Simulation summary

Crystal, Symmetry, Method, Result
Ge5S2Se8, C2/m, r2SCAN+rVV10, cell volume 672.5 Å³; number of formula units Z 2
Y2Zn5Si, P21/m, r2SCAN+rVV10, unit cell volume (16 atoms) 290.1 Å³; volume per atom 18.13 Å³